Simulation summary

[r2SCAN+rVV10] trigonal GeO2(10-10)/tetragonal Mo2N(101) (remark: an idealized interface; this method failed its lab check): ion-relaxed inverse interfacial capacitance C_i⁻¹ = -2.1 m²/F, relaxed-ion EOT penalty = -0.7 angstrom